With r²SCAN, we obtain for HfCuAs2 [P4/nmm, tetragonal] a computed VBM–CBM gap of 0.00 eV.
With r²SCAN, we obtain for La2PdGa4Al3 [P-4m2, tetragonal] an unscreened free-carrier plasma energy ħω_p of 3.33 eV, a lowest principal unscreened plasma frequency of 2.37 eV, a lowest plasmon energy of 13.53 eV, a LSPR quality factor −ε′/ε″ (λ = 633 nm) of 0.32, a solar absorptance α_s (opaque) of 37 % and a luminous transmittance of a 10 nm thick film of 18 %.
Calculations on Ca5Sn3F [I4/mcm] with r²SCAN yield a Ca 3d PDOS at E_F (states/eV/Ca atom) of 0.38, a Sn 5s PDOS at E_F (states/eV/Sn atom) of 0.003, a Sn 5p PDOS at E_F (states/eV/Sn atom) of 1.04 and a F 2p PDOS at E_F (states/eV/F atom) of 0.010.
Calculations on Sc4FeAl3 [P4/mmm, tetragonal] with r2SCAN+DMFT at 600 K with a fixed double counting yield a magnetic-ion character at the poorer band edge in DMFT, set to 0 if gapless or if a wide band determines the gap of 0.00 % and a DMFT average long-lived local moment per Fe atom of 0.06 μB.
Calculations on RuAsSe [P21, monoclinic] with r2SCAN + SOC yield a spin-orbit-induced spin splitting in the valence band of 0.00 meV, a spin-splitting coefficient α_VB of 0.06 eV Å and a CB spin splitting of 72 meV.
Calculations on AlTi2V2S8 [Imm2] with r²SCAN yield a Ti quadrupolar coupling constant C_Q (absolute value) of 12.3 MHz, a highest-frequency Ti NQR line of 2.58 MHz, an EFG V_zz (V) of -2.65 ×10²¹ V/m², a (V_xx − V_yy)/V_zz at the V site of 0.71, a V quadrupolar coupling constant C_Q (absolute value) of 3.33 MHz and a highest-frequency V NQR line of 0.675 MHz.
Calculations on HfV2O6 [C2/m, monoclinic] with r2SCAN+U yield an average on-site IFC (Hf) of 276 N/m, an average on-site IFC (V) of 568 N/m and an average on-site IFC (O) of 236 N/m.
Calculations on Zr4ZnGeC2 [P-6m2] with r²SCAN yield an EFG V_zz (Zn) of -11.6 ×10²¹ V/m², a (V_xx − V_yy)/V_zz at the Zn site of 0.00, a Zn quadrupolar coupling constant C_Q (absolute value) of 34.3 MHz, a highest-frequency Zn NQR line of 10.3 MHz, an EFG V_zz (Ge) of -22.5 ×10²¹ V/m² and a (V_xx − V_yy)/V_zz at the Ge site of 0.00.